| Compound | Symmetry | Functional | Reflectance at 450 nm [%] | Reflectance at 550 nm [%] | Reflectance at 633 nm [%] | Reflectance at 650 nm [%] |
|---|---|---|---|---|---|---|
| BaPt2Ge | Pnma | r²SCAN | 46 | 53 | 57 | 56 |
| monoclinic intermetallic MgPtAu | Cm | r²SCAN | 53 | 56 | 60 | 60 |
| orthorhombic intermetallic YNiIn2 | Cmcm | r²SCAN | 45 | 51 | 53 | 53 |
| rhombohedral intermetallic Y4Pd2Ag | R-3m | r²SCAN | 35 | 45 | 53 | 55 |
| Rh5Zn | Cmmm | r²SCAN | 73 | 75 | 76 | 77 |
| hexagonal intermetallic ZrBe2 | P6/mmm | r²SCAN | 36 | 47 | 59 | 60 |
| monoclinic BiAg2AsTe4 | P2/m | r2SCAN+rVV10 | 78 | 76 | 74 | 73 |
| La8Au2Al | Imm2 | r²SCAN | 62 | 67 | 68 | 68 |